DFT results

We ran r2SCAN on Hf3Zr2Sn2 (C2/m) and found that its nearest-neighbour Hf–Hf distance is 3.01 angstrom, its nearest-neighbour Hf–Sn distance is 3.02 angstrom and its nearest-neighbour Hf–Zr distance is 3.09 angstrom.